At the r2SCAN+rVV10 shifted to the HSE06 gap level, thallium copper neptunium telluride (TlCuNpTe3) (Cmcm) shows an index of refraction along a at a wavelength of 589 nm of 3.45, a b-axis refractive index at 589 nm of 3.23 and a refractive index for 589 nm light polarised parallel to the c-axis of 3.36. At the r2SCAN level, Sm6IrO12 (R-3) shows a ΔE to next VB (same spin) of 0.01 eV.